Simulation summary

## Sr₃Mg₂Sn₄ (C2/m, #12)
DFT-r2SCAN results
number of 5s electrons per tin atom in filled states: 1.6
barycentre of the filled part of the Sn 5s band referenced to the Fermi energy: -7.36 eV
number of 5p electrons per tin atom in filled states: 3.8
barycentre of the filled part of the Sn 5p band referenced to the Fermi energy: -2.04 eV

## TaAl₃ on top of AlP(001)
r2SCAN with HSE06 band edges results
remark: this method failed its lab check
n-type Schottky barrier height: 0.02 eV
p-type Schottky barrier height: 2.24 eV

## Na₅Gd₄Si₄O₁₆F (I4̄, #82)
DFT-r2SCAN results
Pugh ratio (K/G): 2.23
longitudinal speed of sound: 5.92 km s⁻¹
S-wave velocity VS: 3.14 km s⁻¹
Debye-averaged speed of sound: 3.51 km s⁻¹
Debye temperature TD: 451 K
minimum lattice thermal conductivity κ_min: 1.3 W m⁻¹ K⁻¹

## Ag2MgSiTeS3 (Cm)
DFT-r2SCAN results
lattice thermal conductivity κa at 300 K from r2SCAN BTE calculations: 0.63 W m⁻¹ K⁻¹
lattice contribution to the thermal conductivity along b at 300 K (Boltzmann transport, r2SCAN meta-GGA): 1.13 W m⁻¹ K⁻¹
lattice thermal conductivity κL in the c direction at 300 K from the phonon BTE with the r2SCAN functional: 0.56 W m⁻¹ K⁻¹
Λ50 at 300 K (phonon BTE, r2SCAN): 3.7 nm
directionally averaged lattice thermal conductivity κl at 300 K for a monoisotopic composition (Peierls–Boltzmann equation, r2SCAN): 0.77 W m⁻¹ K⁻¹
r2SCAN four-phonon scattering fraction for heat-carrying modes at 300 K: 31.9 %

## CuNiSe2 (P-1)
DFT-r2SCAN results
shear modulus of elasticity: 29.2 GPa
E: 75.9 GPa
Poisson ratio: 0.30
ρ: 6.47 g/cm³
K: 58.9 GPa
universal anisotropy index A^U: 0.76

## Rb₂Bi₂(SeO₃)₃F₂ (Cm, #8)
DFT-r2SCAN results
K0: 40 GPa

## Nb₇Au (P4/mmm, #123), Ta_Nb defect (site 3 of 3), 1 in 28
PET-MAD-S 1.6 (machine-learned potential) results
ΔE_sub: -0.01 eV

## BiGaRuO₆ (P4₂nm, #102)
r2SCAN shifted to the HSE06 gap results
refractive index perpendicular to the c axis at 589 nm: 2.97
refractive index nc at 589 nm: 2.29

## MgNb4VO12 (P1)
r2SCAN+U results
K0: 116 GPa

## CaAl₂B₂O₇ (R32, #155), Zn_Al defect, 1 in 8
PBEsol+SOC results
net spin magnetic moment per cell: 1 μ_B
maximum site-projected spin moment: 0.338 μ_B
largest single-atom μ_orb (magnitude): 0.100 μ_B

## NiCoO3 (R-3)
r2SCAN+DMFT at 600 K with no U on the anions results
DMFT optical conductivity integrated up to 0.5 eV, normalized to the band-structure value: 58 %
T_vis of a 10 nm film from DMFT: 49.5 %
DMFT solar absorptance of a flat metal surface: 59 %
DMFT absorption coefficient at 633 nm: 40.1 per μm
DMFT reflectance at 633 nm: 39 %
paramagnetic gap from the DMFT optics calculation: 0.0 eV

## Cs₂PCl₇ (Fm3̄m, #225)
DFT-HSE06 results
theoretical Eg^dir: 2.35 eV
theoretical fundamental gap including spin–orbit effects: 1.85 eV

## Cd₂TeO₅ (C2/c, #15)
DFT-r2SCAN results
⟨q_Bader⟩(Cd): 1.38 e
⟨q_Bader⟩(Te): 3.43 e
⟨q_Bader⟩(O): -1.24 e

## RbAgGa₂Cl₈ (P3̄, #147)
r2SCAN+SOC results
spin splitting of the valence band: 0.00 meV
linear-in-k valence-band spin-splitting parameter: 0.00 eV Å
spin-orbit-induced spin splitting in the conduction band: 0.00 meV
spin-splitting parameter α of the conduction band: 0.00 eV Å

## NiRhF₆ (R3̄, #148), at 300 K
r2SCAN+U results
lattice contribution to the thermal conductivity: 10 W m⁻¹ K⁻¹
isotopically pure lattice thermal conductivity: 10 W m⁻¹ K⁻¹
polycrystalline lattice thermal conductivity (100 nm grain size): 7.3 W m⁻¹ K⁻¹
lattice thermal diffusivity: 3.7 mm²/s
CV: 2.85 MJ/(m³ K)
anharmonic linewidth/frequency (heat-capacity-weighted, %): 2.3

## La₂SSe₂ (Immm, #71)
DFT-HSE06 results
theoretical bandgap energy: 2.39 eV

## ordered In₀.₅Al₀.₅N (Pna2₁, #33)
HSE06 with spin-orbit coupling where it matters, over all directions results
electron effective mass: 0.24 m_0

## Cd2HgZnSe4 (Cm), +1.6% biaxial strain in the (001) plane, other dimensions held
Stillinger-Weber (force field) results
minimum optical phonon frequency ω_min at the Γ point (imaginary modes negative): 61.77 1/cm

## chalcopyrite BeSnP₂
r2SCAN+SOC results
Sa (undoped, 600 K): -240 μV K⁻¹
Sa (undoped, 900 K): -137 μV K⁻¹
Seebeck coefficient Sc of the undoped material at 600 K: 786 μV K⁻¹
Seebeck coefficient Sc of the undoped material at 900 K: 569 μV K⁻¹

## Li₂PmNpO₆ (R3̄, #148)
r2SCAN shifted to the HSE06 gap results
long-wavelength limit of the optical refractive index n∞: 2.07
electronic contribution to the dielectric constant: 4.27
refractive index at a wavelength of 589 nm: 2.14
long-wavelength refractive-index anisotropy: 0.010
optical anisotropy Δn (589 nm): 0.019
Abbe value: 18

## Hf₂Co₂Sn (P4/mbm, #127)
DFT-r2SCAN results
volume: 16.9 Å3/atom

## Mo₃Al₈ (C2/m, #12)
DFT-r2SCAN results
volume-specific absorption cross-section σ_abs/V of a small sphere in H₂O (400–700 nm): 6.0 μm²/μm³
volume-specific absorption cross-section σ_abs/V of a small sphere in H₂O (700–1350 nm): 1.7 μm²/μm³

## CdBeSe2 (Cm)
HSE12s results
theoretical smallest direct gap: 2.565 eV

## amorphous C₅₃H₄₇ (ρ = 1.947 g/cm³)
r2SCAN+rVV10 results
remark: a learned potential made the glass; the glass is under strong stress
constant-volume specific heat (harmonic approximation, 100 K): 0.205 J/g·K
constant-volume specific heat (harmonic approximation, 150 K): 0.387 J/g·K
constant-volume specific heat (harmonic approximation, 200 K): 0.579 J/g·K
constant-volume specific heat (harmonic approximation, 250 K): 0.780 J/g·K
constant-volume specific heat (harmonic approximation, 300 K): 0.987 J/g·K
constant-volume specific heat (harmonic approximation, 400 K): 1.39 J/g·K